Computed values

When InSiO₃ (C2/c) is calculated with a learned potential, on slabs that it relaxed and DFT didn't, the weighted surface energy ⟨γ⟩ from the Wulff construction (slabs optimised with an ML potential, not with DFT) is 0.57 J/m^2, the percentage area of the dominant form in the equilibrium habit, from slabs optimised with a machine-learned interatomic potential and not DFT is 43 %, the flatness of the equilibrium crystal shape from slabs relaxed with a machine-learning potential rather than DFT is 1.05, the Wulff shape elongation (MLIP-relaxed slabs, no DFT relaxation) is 1.16 and the sphericity of the equilibrium crystal shape from slabs relaxed with a machine-learning potential rather than DFT is 0.89.
We ran a learned potential, on slabs that it relaxed and DFT didn't on Ti₃₁S₃₂ (Cm) and found that its weighted surface energy ⟨γ⟩ from the Wulff construction (slabs optimised with an ML potential, not with DFT) is 1.37 J/m^2, its percentage area of the dominant form in the equilibrium habit, from slabs optimised with a machine-learned interatomic potential and not DFT is 45 %, its flatness of the equilibrium crystal shape from slabs relaxed with a machine-learning potential rather than DFT is 1.71, its Wulff shape elongation (MLIP-relaxed slabs, no DFT relaxation) is 1.11 and its sphericity of the equilibrium crystal shape from slabs relaxed with a machine-learning potential rather than DFT is 0.84.